orthorhombic intermetallic Ni3Zn3Ga2 [Pmmm, orthorhombic]; HSEsol; average DOS within approximately ±0.2 eV of the Fermi level: 0.283 states/eV per atom
monoclinic Al3TeSe2 [C2/m, monoclinic]; PET-OMat-S+D3(BJ) (machine-learned potential); G_VRH: 13.60 GPa; E_Hill: 33.86 GPa; ν (Hill average): 0.245